Calculated properties

[r²SCAN] TiAg₄ [C2/m, monoclinic], scandium atom occupying a titanium lattice site, 1 out of 6: ΔE_sub = -1.4 eV
[r²SCAN] Ni₃In [Pm3̄m, cubic], calcium atom occupying a nickel lattice site, 1 out of 24: ΔE_sub = 1.3 eV
[BEEF-vdW] In₆AlSb₇ [Cm, monoclinic], tin atom occupying an indium lattice site (site 4 of 6), 1 out of 18 (remark: doubtful: it includes the strain energy of another functional's geometry): ΔE_sub = 0.5 eV
[r2SCAN+D4] CdHg3Zn2S6 [P3m1], Au substituting for Zn (site 2 of 2), 1 in 6: ΔE_sub = 2.6 eV
[MACE-MPA-0 (machine-learned potential)] osmium tetrachloride [Cmmm, orthorhombic], antimony atom occupying an osmium lattice site, 1 out of 6 (remark: doubtful: it includes the strain energy of another functional's geometry): ΔE_sub = -1.5 eV
[r²SCAN] InGa₂N₂As [P3m1, trigonal], lead atom occupying an indium lattice site (site 2 of 2), 1 out of 8 (remark: doubtful): ΔE_sub = 2.1 eV
[vdW-DF-cx] TaMoS₂Se₂ [P3m1, trigonal], iodine atom occupying a selenium lattice site (site 1 of 4), 1 out of 12 (remark: doubtful: it includes the strain energy of another functional's geometry): ΔE_sub = 0.6 eV
[PET-OMat-S (machine-learned potential)] BaFeNiP₂ [Imm2, orthorhombic], cesium atom occupying a barium lattice site, 1 out of 6: ΔE_sub = 1.7 eV
[PET-OMAD-S (machine-learned potential)] Sr2ZnGa3Al4 [P-4m2], Hg substituting for Ga (4-fold site), 1 in 12: ΔE_sub = 0.1 eV
[MACE-MPA-0 (machine-learned potential)] ScAgTiS₄ [Imma, orthorhombic], antimony atom occupying a titanium lattice site, 1 out of 4: ΔE_sub = 3.2 eV
[PET-OMat-S (machine-learned potential)] hafnium triselenide [P2₁/m, monoclinic], silver atom occupying a selenium lattice site (site 2 of 3), 1 out of 24 (remark: doubtful: it includes the strain energy of another functional's geometry): ΔE_sub = 0.6 eV
[r2SCAN+rVV10] TiMo₂TaSe₈ [Pmm2, orthorhombic], bismuth atom occupying a molybdenum lattice site (site 2 of 2), 1 out of 8: ΔE_sub = 2.9 eV
[LAK] CsK₂Au₃Sb₂ [R3̄m, rhombohedral], barium atom occupying a cesium lattice site, 1 out of 4 (remark: doubtful: it includes the strain energy of another functional's geometry): ΔE_sub = 0.4 eV
[GGA-PBEsol] diiron silicide [P3̄m1, trigonal], chromium atom occupying an iron lattice site (next to 3 Fe and 5 Si), 1 out of 24 (remark: doubtful): ΔE_sub = 0.6 eV
[r2SCAN+rVV10] Hf₃NiSi₃ [C2/m, monoclinic], iron atom occupying a nickel lattice site, 1 out of 6 (remark: doubtful: it includes the strain energy of another functional's geometry): ΔE_sub = 1.0 eV
[r²SCAN] Sc₄AsTe₃ [Cmmm, orthorhombic], antimony atom occupying an arsenic lattice site, 1 out of 4: ΔE_sub = 1.1 eV
[HSE] metallic rhodium, scandium substitutional, 1 out of 27 (remark: doubtful: it includes the strain energy of another functional's geometry): ΔE_sub = -2.7 eV
[GGA-PBEsol] Hf₂V₃Fe [R3̄m, rhombohedral], tantalum atom occupying a hafnium lattice site, 1 out of 8: ΔE_sub = -0.1 eV
[HSE] LaNiIn [P31m], Cd substituting for In, 1 in 9: ΔE_sub = 0.5 eV
[GGA-PBEsol] K₃Na₃Bi₂ [P3m1, trigonal], cesium atom occupying a potassium lattice site (next to 4 Bi, 1 K and 6 Na), 1 out of 12: ΔE_sub = 0.2 eV
[PET-OMAD-S (machine-learned potential)] Cd7S6Se [P1], Zn substituting for Cd (site 4 of 7), 1 in 14: ΔE_sub = -0.3 eV
[GGA-PBEsol] Pd₇Sn [Fm3̄m, cubic], indium atom occupying a tin lattice site, 1 out of 4: ΔE_sub = 0.3 eV
[SCAN] AlB2-type vanadium diboride [P6/mmm, hexagonal], sulfur atom occupying a boron lattice site, 1 out of 16 (remark: doubtful: it includes the strain energy of another functional's geometry): ΔE_sub = 5.6 eV
[HSE] MgGaAlO₄ [Cm, monoclinic], zinc atom occupying an aluminum lattice site (6-fold site), 1 out of 8: ΔE_sub = 6.5 eV